DFT results

* LiNiF₄ in P2₁/c: r2SCAN+U E_f -2.34 eV/atom
* pyrochlore Pt₂In₂O₇, (111)-oriented surface: r2SCAN (remark: may be polar) E_surf 1.77 J/m²
* CrSn₂ in Fddd, (010)-oriented surface, outermost layer a half-occupied layer of Cr₂Sn₂, subsurface Sn, Sn, Cr₂Sn₂ and Sn: r2SCAN E_surf 0.71 J/m²
* orthorhombic Ag₂CrO₄: r2SCAN E_f -1.17 eV/atom [lab value: formation enthalpy -731.8 kJ/mol (orthorhombic, 298.15 K)]
* C₁₄H₉CuN₆S in Ama2: r2SCAN+rVV10 magnitude of CQ(S) 35.6 MHz, S NQR frequency ν_NQR (highest line) 17.9 MHz
* Sr2SnGeSe5 in Cmc21: r2SCAN+rVV10 dNN(Ge–Se) 2.36 angstrom, dNN(Sn–Se) 2.69 angstrom, dNN(Sr–Se) 3.09 angstrom
* Ag₂Te₄O₁₁ in P1̄: r2SCAN + spin-orbit coupling (remark: The holes are so heavy that they may hop rather than move in bands, which the calculation assumes) thermopower of the undoped material at 900 K assuming DOS-proportional scattering -996 μV/K
* Ca₅Ir₂Zn₅ in C2/m: r2SCAN Ir 5d electron count per atom (filled states) 8.8, DOS-weighted average of E − EF over occupied Ir 5d states -2.13 eV, Zn 3d electron count per atom (filled states) 10, DOS-weighted average of E − EF over occupied Zn 3d states -7.34 eV
* Y₆Sb₃Te₂Se in C2/m: r2SCAN volume per atom 28.7 Å³ per atom
* CrSnO₄ in C2/m: r2SCAN+U ∂Eg/∂p 6.5 meV/GPa, calculated derivative of the band gap with respect to ln V -1.34 eV, calculated dE_g^dir/d ln V -1.22 eV, volume dependence of the magnetic moment, ∂ln m/∂ln V 1.33, bulk modulus of elasticity 207 GPa
* 1T-MoS₂ in P3̄m1: r2SCAN+rVV10 intensity reflection coefficient at 450 nm 27 %, intensity reflection coefficient at 550 nm 35 %, intensity reflection coefficient at 633 nm 42 %, intensity reflection coefficient at 650 nm 43 %
* LiAgGa₂Te₄ in I4̄, at a temperature of 300 K: r2SCAN+rVV10 lattice thermal conductivity (kL) 2.5 W/m-K, lattice thermal conductivity κ_pure of isotopically pure material 2.5 W/m-K, lattice thermal conductivity including grain-boundary scattering (100 nm grains) 1.4 W/m-K, phonon thermal diffusivity Dph 1.9 mm²/s, volumetric heat capacity at constant volume 1.32 MJ/(m³ K), heat-capacity-weighted relative anharmonic linewidth (% of phonon frequency) 1.7
* Hf₄In₅Al in P4/m: r2SCAN Hf 5d electron count per atom (filled states) 3.2, DOS-weighted average of E − EF over occupied Hf 5d states -1.90 eV, In 5s electron count per atom (filled states) 1.0, DOS-weighted average of E − EF over occupied In 5s states -6.31 eV, In 5p electron count per atom (filled states) 2.2, DOS-weighted average of E − EF over occupied In 5p states -3.39 eV
* MgGa₂SiN₄ in I4̄2m, vanadium-on-Mg substitution: r2SCAN with HSE06 band edges transition level ε(3+/2+) measured from the VBM 0.36 eV, transition level ε(3+/2+) measured down from the CBM 3.83 eV, transition level ε(2+/+) measured from the VBM 1.46 eV, transition level ε(2+/+) measured down from the CBM 2.74 eV, transition level ε(+/0) measured from the VBM 3.35 eV, transition level ε(+/0) measured down from the CBM 0.84 eV
* CaYIrRh₃ in R3m, +2.4% shear, axes [0001] and [11̄00]: LAK density of states N(E) averaged over approximately EF ± 0.2 eV 0.774 states/eV per atom
* Zn₈In₈SbP₇S₈ in P1, (001)-oriented surface: r2SCAN E_surf 0.61 J/m²